DFT results

With HISS+SOC, we obtain for the (11-20) surface of Cs4ZnAs2 (R-3m) (15.4 Å film) a calculated smallest direct gap of 1.057 eV.

Calculations on electrons in CsTbS2 (P63/mmc) with r2SCAN + SOC yield a highest power factor over relaxation time (300 K) of 11 ×10¹⁰ W/(m K² s), a highest power factor over relaxation time (600 K) of 30 ×10¹⁰ W/(m K² s) and a highest power factor over relaxation time (900 K) of 51 ×10¹⁰ W/(m K² s).

With HSE06, we obtain for PdW8O23 (P1) a volume of 14.0 Å³/atom.

Calculations on cubic manganese rhodium sulfide MnRh$_{2}$S$_{4}$ (#227) with r2SCAN shifted to the HSE06 gap yield a direct absorption at 589 nm of 12 per μm and an efficiency of an ideal solar cell 0.5 μm thick by direct absorption of 23.5 %.

Calculations on orthorhombic potassium silver zirconium selenide K$_{2}$Ag$_{2}$ZrSe$_{4}$ (#21) with r2SCAN+rVV10 yield a field gradient Vzz (K) of 0.58 ×10²¹ V/m², a field gradient's asymmetry (K) of 0.88, a quadrupole coupling size (K) of 0.847 MHz, a highest NQR line (K) of 0.475 MHz, a field gradient Vzz (Zr) of -0.39 ×10²¹ V/m² and a field gradient's asymmetry (Zr) of 0.82.

With r2SCAN, we obtain for cubic copper nickel selenide CuNi$_{2}$Se$_{4}$ (#227) an electrons per atom (filled shells, Cu 3d) of 9.6, a band centre from the Fermi level (filled shells, Cu 3d) of -2.85 eV, an electrons per atom (filled shells, Ni 3d) of 8.6, a band centre from the Fermi level (filled shells, Ni 3d) of -2.78 eV, an electrons per atom (filled shells, Se 4p) of 4.5 and a band centre from the Fermi level (filled shells, Se 4p) of -3.79 eV.

Calculations on hexagonal lanthanum magnesium aluminum selenide La$_{3}$MgAlSe$_{7}$ (#173) (300 K) with r2SCAN+rVV10 yield a cubic forces at classical thermal displacements percent of harmonic of 18, a four phonon percent of heat carrying phonons scattering of 5 and a tunnelling percent of conductivity of 11.

With optPBE-vdW, we obtain for rhombohedral Ni$_{2}$PdSn$_{4}$ intermetallic (#166) a volume of 20.0 Å³/atom.

Calculations on trigonal gallium aluminum nitride Ga$_{2}$AlN$_{3}$ (#156) (+1% biaxial strain parallel to (0001)) with r2SCAN yield a volume of 11.3 Å³/atom.

Calculations on Nb (Fd-3m) with LDA yield a density of states within about 0.4 eV of the Fermi level of 1.018 states/eV per atom.

Calculations on the V$_{O}$ defect in rhombohedral calcium lanthanum niobium oxide Ca$_{2}$LaNbO$_{6}$ (#146) (9b lattice site, (x, y, z) = (0.07, 0.67, 0.28), growth limit where this defect forms most easily) with r2SCAN with HSE06 band edges (remark: further charges may be stable) yield a formation energy with Fermi level in mid gap of -0.31 eV.

Calculations on SrHg2Ga2 (P4/nmm) with r2SCAN (remark: doubtful) yield a density of states within about 0.2 eV of the Fermi level of 0.323 states/eV per atom.

With r2SCAN+rVV10, we obtain for trigonal titanium telluride TiTe$_{2}$ (#164) a layer strain when freed of -0.5 %, a layer spacing in the crystal of 6.62 Å and a shortest contact between layers of 3.89 Å.

With r2SCAN, we obtain for Ag4AsSe5 (I4) a permittivity at 633 nm (ε1) of 2.3 and a permittivity at 633 nm (ε2) of 5.3.

Calculations on monoclinic copper molybdenum oxide Cu$_{2}$MoO$_{5}$ (#12) (300 K) with r2SCAN yield a median free path (heat carriers) of 11 nm, a median speed (heat carriers) of 2.5 km/s and a median lifetime (heat carriers) of 4.2 ps.

Calculations on half-Heusler TiPtGe (#216) (-1.6% biaxial strain parallel to (001)) with AM05 yield a volume of 17.1 Å³/atom.

With r2SCAN, we obtain for tetragonal yttrium palladium silicide YPd$_{7}$Si$_{2}$ (#139) a plasma frequency of 4.17 eV, a rms Fermi velocity of 6.45 ×10⁵ m/s, a resistivity times mean free path of 19.3 ×10⁻¹⁶ Ω m², a lowest plasma frequency of 3.91 eV, a highest plasma frequency of 4.30 eV and a resistivity times mean free path along best axis of 18.4 ×10⁻¹⁶ Ω m².

With PBEsol, we obtain for orthorhombic Ti$_{2}$Rh$_{2}$Co$_{3}$Ni intermetallic (#69) a formation energy of -0.43 eV/atom.

With r2SCAN, we obtain for rhombohedral rubidium gadolinium oxide RbGdO$_{2}$ (#166) (300 K) a cubic forces at classical thermal displacements percent of harmonic of 18, a four phonon percent of heat carrying phonons scattering of 14 and a tunnelling percent of conductivity of 2.

Calculations on BiScS3 (R3c) (at 300 K) with r2SCAN yield a cubic forces at classical thermal displacements percent of harmonic of 21, a four phonon percent of heat carrying phonons scattering of 10 and a tunnelling percent of conductivity of 16.

With r2SCAN+U, we obtain for hexagonal Pu$_{3}$I$_{3}$Cl$_{5}$ (#189) a sizes of spin moments (with spin-orbit coupling, Pu) of 4.88 μB and a net spin moment (with spin-orbit coupling) of 15.57 μB per formula unit.

With r2SCAN+rVV10, we obtain for La6BiAs5 (C2/m) a volume of 30.5 Å³/atom.

With r2SCAN with HSE06 band edges, we obtain for F on O's site in Na2Te2O5 (C2/c) (site 8f at 0.15 0.5 0.25, in the growth that favours it most) a formation energy with Fermi level at valence band top (charge +1) of -1.10 eV, a formation energy with Fermi level at valence band top (charge 0) of 1.83 eV and a formation energy with Fermi level at valence band top (charge -1) of 4.22 eV.

Calculations on tetragonal magnesium cobalt vanadium oxide Mg$_{30}$CoVO$_{32}$ (#123) with r2SCAN+U yield a site moments (Co) of 2.61 μB and a site moments (V) of -2.23 μB.

With r2SCAN, we obtain for Nb8PdGe2Sb4 (I-42m) an interband ε2 (0.5 eV) of 52, an interband ε2 (0.75 eV) of 31, an interband ε2 (1 eV) of 29, an interband ε2 (1.25 eV) of 29, an interband ε2 (1.5 eV) of 29 and an interband ε2 (2 eV) of 22.

With r2SCAN+rVV10, we obtain for orthorhombic AgBiSBr$_{2}$ (#63) a bulk modulus of 44 GPa.

With r2SCAN, we obtain for tetragonal CaSc$_{4}$Ni$_{5}$ intermetallic (#123) a colour CIELAB (L*) of 68, a colour CIELAB (a*) of 8, a colour CIELAB (b*) of 0.00 and a colour CIELAB (C*) of 8.

With r2SCAN, we obtain for tetragonal Br4 Cs2 I2 Mg1 Zn1 (I4/mmm) a volume of 34.4 Å³/atom.

With r2SCAN, we obtain for Ba2Sr8Pd (P-1) a cohesive energy of 2.19 eV/atom and a density of 3.02 g/cm³.

Calculations on N on As's site in Ta4Co5As5 (I-4) (site 8g at 0.09 0.21 0.75, in the growth that favours it most) with r2SCAN with HSE06 band edges yield a formation energy with Fermi level at valence band top (charge +3) of 3.08 eV, a formation energy with Fermi level at valence band top (charge +1) of 4.52 eV, a formation energy with Fermi level at valence band top (charge 0) of 5.29 eV, a formation energy with Fermi level at valence band top (charge -1) of 6.61 eV, a formation energy with Fermi level at valence band top (charge -2) of 7.86 eV and a formation energy with Fermi level at valence band top (charge -3) of 9.87 eV.

With r2SCAN, we obtain for monoclinic Y$_{3}$Cu$_{2}$Al$_{4}$ intermetallic (#12) a mean Bader basin volume (Y) of 16.4 Å³, a mean Bader basin volume (Cu) of 24.6 Å³ and a mean Bader basin volume (Al) of 20.9 Å³.

Calculations on monoclinic As$_{2}$Se$_{3}$ (010)/cubic InP (110) with r2SCAN+rVV10 yield a work of separation of 0.427 J/m², a shortest distance across of 2.93 Å and an interface dipole of -0.336 eV.